[r²SCAN] Mg2Cu (space group Fddd, No. 70): resistivity at 300 K with current parallel to a = 5.4 micro-ohm cm, ρ (I ∥ b) at 300 K = 6.8 micro-ohm cm, electrical resistivity along the c axis at 300 K = 7.5 micro-ohm cm [expt.: resistivity 11.9 μΩ cm (298 K)]
[GGA-PBEsol] Fe2MnGa (space group P4/mmm): resistivity at 300 K with current parallel to a = 20 micro-ohm cm, electrical resistivity along the c axis at 300 K = 23 micro-ohm cm
[PBEsol + SOC] orthorhombic Pd2Sn: resistivity at 300 K with current parallel to a = 21 micro-ohm cm, ρ (I ∥ b) at 300 K = 17 micro-ohm cm, electrical resistivity along the c axis at 300 K = 24 micro-ohm cm
[GGA-PBEsol] Ni8Ge2B3 (space group Pmmn, No. 59): resistivity at 300 K with current parallel to a = 20 micro-ohm cm, ρ (I ∥ b) at 300 K = 24 micro-ohm cm, electrical resistivity along the c axis at 300 K = 22 micro-ohm cm
[GGA-PBEsol] GdMnSi (space group P4/nmm, No. 129): resistivity at 300 K with current parallel to a = 120 micro-ohm cm, electrical resistivity along the c axis at 300 K = 71 micro-ohm cm
[GGA-PBEsol] WCo3 (space group P-6m2, No. 187): resistivity at 300 K with current parallel to a = 22 micro-ohm cm, electrical resistivity along the c axis at 300 K = 140 micro-ohm cm
[r²SCAN] Pd2As (space group Cmc2_1, No. 36): resistivity at 300 K with current parallel to a = 92 micro-ohm cm, ρ (I ∥ b) at 300 K = 81 micro-ohm cm, electrical resistivity along the c axis at 300 K = 82 micro-ohm cm
[GGA-PBEsol] Co5Ge (space group Cmmm): resistivity at 300 K with current parallel to a = 15 micro-ohm cm, ρ (I ∥ b) at 300 K = 18 micro-ohm cm, electrical resistivity along the c axis at 300 K = 11 micro-ohm cm